Computed values

cubic VFeSb
functional: DFT-r2SCAN
mass per unit volume: 7.56 g cm⁻³
decomposition energy (negative if stable): 66 meV atom⁻¹
cohesive energy E_c: 4.09 eV atom⁻¹
density of states at the Fermi level: 0.22 per eV per atom

GaSnSbTe₄ (R3m)
functional: optPBE-vdW
volume per atom: 32.0 Å³ per atom

SrGe4O9 (P321), (02-21) surface
functional: DFT-r2SCAN
surface formation energy: 1.12 J m-2

NbMoS4 (R3m)
functional: DFT-r2SCAN
density of states N(E) averaged over approximately E_F ± 0.2 eV: 0.440 states/eV per atom

Sb₄AlP₄As (I4̄m2), lattice parameters set to In₄AlP₄As values
functional: PET-OMAD-S (machine-learned potential)
softest optical mode frequency at q = 0 (negative if unstable): -95.34 1/cm

Ba2SrIn2 (C2/m)
functional: DFT-r2SCAN
ρλ product along the least favorable axis: 56.7 ×10⁻¹⁶ Ω m²

amorphous Ge₃₃Te₃₅Se₃₂ (at.%)
functional: r2SCAN+rVV10
remark: a learned potential made the glass
mass density ρ_m: 4.897 g cm⁻³
modulus of elasticity: 19.739 GPa
CN_avg: 2.673
average bond distance: 2.529 Å
formation energy: -0.062 eV atom⁻¹

C₁₁H₁₆Cl₂CuN₄ (P1̄)
functional: r2SCAN+rVV10
E_above_hull: 184 meV atom⁻¹
cohesive energy E_c: 4.53 eV atom⁻¹
mass per unit volume: 1.77 g cm⁻³

Mg₂Ir₅AlSi₂ (P4/mbm)
functional: DFT-r2SCAN
ε_2^inter(3 eV): 11
ε_2^inter(5 eV): 6.9

Se2S (C2)
functional: DFT-HSE06
ΔE_f: 0.04 eV atom⁻¹

CsLuSe₂ (P6₃/mmc)
functional: r2SCAN+rVV10
volume per atom: 30.5 Å³ per atom

Mg₃Hf₃NiPd₅ (Cmm2), at 8 GPa
functional: HSE12s
calculated E_gap: 0.00 eV

CaVₓRh₁₋ₓO₃ (x = 0.75) (Pnma), random-alloy phase
functional: r2SCAN+U
ΔE_f: -2.72 eV atom⁻¹

Cu2In4SbPSe4 (C222)
functional: BEEF-vdW
softest optical mode frequency at q = 0 (negative if unstable): 29.11 1/cm

Mg₃TeSe₂ (Cc), Mg-site Al, 4a (0.03, 0.41, 0.02), allowed μ_i giving the lowest defect ΔH_f
functional: r2SCAN+rVV10 with HSE06 band edges
remark: further charges may be stable
formation energy in the +1 charge state with the Fermi level at the valence band maximum: -1.75 eV
formation energy in the -1 charge state with the Fermi level at the valence band maximum: 4.34 eV

Fe₃OF₅ (Pmn2₁)
functional: r2SCAN+U
shear modulus of elasticity: 40.6 GPa
modulus of elasticity: 110 GPa
lateral contraction ratio ν: 0.35
mass per unit volume: 4.36 g cm⁻³
bulk modulus −V(∂P/∂V): 123 GPa
Ranganathan–Ostoja-Starzewski anisotropy index: 1.4